* Sr3ZnIn in No. 63: r²SCAN ρ 4.05 g/cm³, formation energy ΔE_cp relative to the most competing phases 40 meV per atom, energy of cohesion 2.16 eV/atom, total DOS at the Fermi energy 0.69 per eV per atom
* MgIn2GeN4 in No. 7: r2SCAN+rVV10 ρ 5.91 g/cm³, formation energy ΔE_cp relative to the most competing phases 11 meV per atom, energy of cohesion 4.25 eV/atom
* Mn2SiGe in No. 4: PBEsol ρ 7.398 g/cm³, mean NN distance 2.305 Å, a 4.555 Å, lattice parameter b 4.554 Å, unit cell dimension c 4.558 Å, conventional unit-cell parameter β 90.71 °
* ZnBe4Te5 in No. 82: r2SCAN+rVV10 ρ 5.24 g/cm³, formation energy ΔE_cp relative to the most competing phases 6 meV per atom, energy of cohesion 3.44 eV/atom
* non-crystalline Ge–Si–Se (43 at.% Ge, 24 at.% Si and 33 at.% Se): r2SCAN+rVV10 (remark: a learned potential made the glass) mass density 4.317 g/cm³, modulus of elasticity 55.666 GPa, average atomic coordination 3.340, average distance between bonded atoms 2.423 Å, formation energy -0.046 eV/atom
* ZrPdSb in Pnma: r²SCAN ρ 8.96 g/cm³, formation energy ΔE_cp relative to the most competing phases 31 meV per atom, energy of cohesion 4.90 eV/atom, total DOS at the Fermi energy 0.41 per eV per atom
* Ni3Ga2Sb4 in P21/c: r2SCAN+rVV10 ρ 8.01 g/cm³, formation energy ΔE_cp relative to the most competing phases 121 meV per atom, energy of cohesion 3.71 eV/atom, total DOS at the Fermi energy 0.32 per eV per atom
* Nb6SnSb in No. 200: r²SCAN ρ 8.94 g/cm³, formation energy ΔE_cp relative to the most competing phases -2 meV per atom, energy of cohesion 5.85 eV/atom, total DOS at the Fermi energy 1.11 per eV per atom
* Sr4Pt6O19 in No. 197: PBEsol ρ 7.77 g/cm³, total DOS at the Fermi energy 0.44 per eV per atom
* Ca3Zr2O4 in No. 164: r²SCAN ρ 4.68 g/cm³, energy of cohesion 5.98 eV/atom, total DOS at the Fermi energy 0.152 per eV per atom
* Ti2VO5 in No. 63: r²SCAN ρ 4.11 g/cm³, formation energy ΔE_cp relative to the most competing phases 25 meV per atom, energy of cohesion 6.62 eV/atom, total DOS at the Fermi energy 0.19 per eV per atom
* non-crystalline Ge–Sb–Te–S (24 at.% Ge, 8 at.% Sb, 18 at.% Te and 50 at.% S): r2SCAN+rVV10 (remark: a learned potential made the glass) mass density 3.75 g/cm³